DFT results

[DFT (r2SCAN)] IrEuP [P213]: total magnetic moment per atom = 2.28 Bohr magnetons per atom